DFT results

r2SCAN meta-GGA run on ordered Ba0.75Sr0.25 in No. 187 finished: bare plasma frequency ωpl = 1.49 eV, √⟨v_F²⟩ = 3.44 ×10⁵ m/s, figure of merit ρ0λ = 83.9 ×10⁻¹⁶ Ω m², plasma frequency along the direction where it is lowest = 1.21 eV, largest intraband plasma frequency = 1.94 eV, ρλ along the most favorable axis = 53.9 ×10⁻¹⁶ Ω m²
r2SCAN meta-GGA run on BaPdAuGa2 in P4/nmm finished: bare plasma frequency ωpl = 4.40 eV, √⟨v_F²⟩ = 6.14 ×10⁵ m/s, figure of merit ρ0λ = 16.2 ×10⁻¹⁶ Ω m², plasma frequency along the direction where it is lowest = 2.80 eV, largest intraband plasma frequency = 5.01 eV, ρλ along the most favorable axis = 12.5 ×10⁻¹⁶ Ω m²
r2SCAN meta-GGA run on BaMg2Si in No. 129 finished: bare plasma frequency ωpl = 2.57 eV, √⟨v_F²⟩ = 5.63 ×10⁵ m/s, figure of merit ρ0λ = 44.3 ×10⁻¹⁶ Ω m², plasma frequency along the direction where it is lowest = 1.11 eV, largest intraband plasma frequency = 3.05 eV, ρλ along the most favorable axis = 31.5 ×10⁻¹⁶ Ω m²
r2SCAN meta-GGA run on NiGaSi in No. 216 finished: bare plasma frequency ωpl = 7.73 eV, √⟨v_F²⟩ = 10.3 ×10⁵ m/s, figure of merit ρ0λ = 8.61 ×10⁻¹⁶ Ω m²
r2SCAN meta-GGA run on MnNi14Zn in Amm2 finished: bare plasma frequency ωpl = 5.35 eV, √⟨v_F²⟩ = 3.46 ×10⁵ m/s, figure of merit ρ0λ = 8.32 ×10⁻¹⁶ Ω m², plasma frequency along the direction where it is lowest = 4.94 eV, largest intraband plasma frequency = 5.67 eV, ρλ along the most favorable axis = 6.71 ×10⁻¹⁶ Ω m²
r2SCAN meta-GGA run on YZrNbN3 in No. 11 finished: bare plasma frequency ωpl = 2.51 eV, √⟨v_F²⟩ = 3.21 ×10⁵ m/s, figure of merit ρ0λ = 26.0 ×10⁻¹⁶ Ω m², plasma frequency along the direction where it is lowest = 1.70 eV, largest intraband plasma frequency = 3.16 eV, ρλ along the most favorable axis = 16.4 ×10⁻¹⁶ Ω m²
r2SCAN+rVV10 run on In2GaBi in No. 11 finished: bare plasma frequency ωpl = 7.15 eV, √⟨v_F²⟩ = 10.5 ×10⁵ m/s, figure of merit ρ0λ = 10.8 ×10⁻¹⁶ Ω m², plasma frequency along the direction where it is lowest = 5.86 eV, largest intraband plasma frequency = 8.25 eV, ρλ along the most favorable axis = 8.57 ×10⁻¹⁶ Ω m²
r2SCAN meta-GGA run on A15 V3Co finished: bare plasma frequency ωpl = 3.56 eV, √⟨v_F²⟩ = 3.52 ×10⁵ m/s, figure of merit ρ0λ = 14.0 ×10⁻¹⁶ Ω m²